Simulation summary

| Crystal | Symmetry | Functional | Result |
|---|---|---|---|
| LaRhSn | P-62m | r2SCAN+rVV10 | volume of the unit cell 204.5 Å³; number of atoms in the cell 9 |
| tetragonal NbNa₃O₈ | No. 121 | MACE-MPA-0 (machine-learned potential) | cell volume (Z = 2) 324.3 Å³ |
| C15 Ni₂Hf | No. 227 | MACE-MPA-0 (machine-learned potential) | unit cell volume (Z = 8) 333.3 Å³; volume per atom 13.89 Å³ |
| YLaAl2Si2 | P-3m1 | r²SCAN | conventional cell volume 129.9 Å³; number of formula units Z 1 |
| Mg6Sb3As | R-3m | r²SCAN | volume of the unit cell (hexagonal axes, 30 atoms) 823.3 Å³ |
| ScTiRu6B | I-4m2 | PBEsol | unit-cell volume (Z = 2) 243.7 Å³ |
| MgPd5Cd2 | I4/mmm | MS1 | unit cell volume 254.6 Å³; number of atoms in the cell 16 |
| monoclinic VCr₂I₆ | No. 12 | r2SCAN+U+rVV10 | cell volume V 600.1 Å³; number of formula units Z 2 |
| tetragonal Ta₅Sb₂As | No. 140 | r2SCAN+rVV10 | cell volume V 572.2 Å³; number of atoms in the cell 32; volume per atom 17.88 Å³ |
| orthorhombic Tl₂Al₄Ga₃Hf₃ | No. 22 | SevenNet-0 (machine-learned potential) | unit cell volume (48 atoms) 901.5 Å³ |
| Na3As-type Li₃P | - | LDA | cell volume (Z = 2) 109.6 Å³; volume per atom 13.70 Å³ |
| tetragonal NiCoFe₂ | No. 123 | rSCAN | volume of the unit cell 45.41 Å³; number of formula units Z 1 |
| Mg4CdZnO6 | P-3m1 | PBEsol | conventional cell volume 120.1 Å³; number of formula units Z 1 |
| trigonal Ga₅InN₅As | No. 156 | r2SCAN+rVV10 | unit cell volume (12 atoms) 165.1 Å³ |
| hexagonal Al₂CuNi | No. 187 | PBEsol | unit cell volume 50.95 Å³; number of formula units Z 1 |
| Gd2AsN | P4/mmm | r²SCAN | volume of the unit cell 83.05 Å³; number of atoms in the cell 4; volume per atom 20.76 Å³ |
| monoclinic AlGa₃In₂N₆ | No. 6 | PBE | unit cell volume (12 atoms) 155.6 Å³ |
| C6H16NBr | P21 | r2SCAN+rVV10 | unit-cell volume 420.5 Å³; number of atoms in the cell 48 |
| tetragonal BeRbCs₂I₅ | No. 140 | r2SCAN+rVV10 | volume of the unit cell (36 atoms) 1562 Å³; volume per atom 43.40 Å³ |
| trigonal ZnPtGe₂ | No. 164 | PBE | conventional cell volume 75.12 Å³; number of formula units Z 1 |
| cubic Pb | No. 225 | r2SCAN0 | volume of the unit cell (4 atoms) 122.2 Å³; volume per atom 30.56 Å³ |
| tetragonal Pd₂SrSiSb | No. 107 | HSE06 | volume of the conventional unit cell (10 atoms) 208.5 Å³ |
| TiCoBi | F-43m | PBEsol | volume of the conventional unit cell (Z = 4) 210.5 Å³ |
| tetragonal Pd₃Fe | No. 139 | LDA | volume of the unit cell (8 atoms) 108.5 Å³ |
| Li2MgI4 | C2/m | PBEsol | unit cell volume (14 atoms) 447.6 Å³ |
| tetragonal Ca₂Ba₂Sb₂S | No. 139 | r2SCAN+rVV10 | cell volume (14 atoms) 489.2 Å³ |
| InAl5SbAs5 | P3m1 | SevenNet-0 (machine-learned potential) | unit cell volume 307.6 Å³; number of formula units Z 1; volume per atom 25.64 Å³ |
| Re2S3Te | P3m1 | vdW-DF-C09 | cell volume V 112.0 Å³; number of formula units Z 1 |
| orthorhombic W₃NbS₈ | No. 25 | PBE+D3(BJ) | volume of the conventional unit cell 211.4 Å³; number of formula units Z 1 |
| hexagonal Pt₃Mo | No. 194 | PBEsol | unit-cell volume 120.0 Å³; number of formula units Z 2 |
| Cs4KCuO2S | P4/mmm | r²SCAN | cell volume V 302.4 Å³; number of atoms in the cell 9 |
| tetragonal Zn₂AuMg | No. 139 | r²SCAN | cell volume (8 atoms) 125.3 Å³ |